Calculated properties

With MACE-MPA-0 (machine-learned potential), we obtain for Cu9Ni (#187) a conventional cell volume of 119.0 Å³, a number of formula units Z of 1 and a volume per atom of 11.90 Å³.

With DFT (r2SCAN), we obtain for Nb3Li3TeO12 (#1) a conventional cell volume of 208.0 Å³ and a number of formula units Z of 1.

Calculations on BiSbOS2 (#129) with MACE-MPA-0+D3(BJ) (machine-learned potential) yield a conventional cell volume of 207.7 Å³, a number of formula units Z of 2 and a volume per atom of 20.77 Å³.

Calculations on Ta3B2Si (P-3m1) with DFT (LDA) yield a conventional cell volume of 79.45 Å³ and a number of atoms in the cell of 6.

With EAM (force field), we obtain for Mo3Al (Fm-3m) a conventional cell volume of 260.1 Å³ and a number of atoms in the cell of 16.

Calculations on PbTe2 (#140) with r2SCAN+rVV10 yield a conventional cell volume of 396.4 Å³ and a number of formula units Z of 4.

Calculations on C18H12F4 (#2) with rVV10 (remark: doubtful: the cell isn't fully relaxed) yield a conventional cell volume of 335.5 Å³ and a number of formula units Z of 1.

With PET-OMat-S (machine-learned potential), we obtain for W3TaCN3 (#156) a conventional cell volume of 84.51 Å³ and a number of atoms in the cell of 8.